{"formula": "Sn4BiS7", "sg": "Cm, No. 8", "xc": "r2SCAN+rVV10", "density of states at the Fermi level with spin-orbit coupling [per eV per atom]": 0.32}
{"formula": "La3P2Te", "sg": "Immm, No. 71", "xc": "r2SCAN+rVV10", "density of states at the Fermi level with spin-orbit coupling [per eV per atom]": 0.32}
{"formula": "Ag6ZnSb", "sg": "P-1", "xc": "r2SCAN", "density of states at the Fermi level with spin-orbit coupling [per eV per atom]": 0.25}
{"formula": "RhHfGe", "sg": "P-62m, No. 189", "xc": "r2SCAN", "density of states at the Fermi level with spin-orbit coupling [per eV per atom]": 0.56}
{"formula": "AgNiSb6", "sg": "C2/m, No. 12", "xc": "r2SCAN+rVV10", "density of states at the Fermi level with spin-orbit coupling [per eV per atom]": 0.49}
{"formula": "Zn4Cu7Ir", "sg": "P-1, No. 2", "xc": "r2SCAN", "density of states at the Fermi level with spin-orbit coupling [per eV per atom]": 0.29, "cohesive energy including spin-orbit coupling [eV atom⁻¹]": 3.37}
{"formula": "Tl2Sr", "sg": "P63/mmc, No. 194", "xc": "r2SCAN", "density of states at the Fermi level with spin-orbit coupling [per eV per atom]": 0.20}
{"formula": "Mo15Sn2S19", "sg": "P63/m, No. 176", "xc": "r2SCAN", "density of states at the Fermi level with spin-orbit coupling [per eV per atom]": 0.42}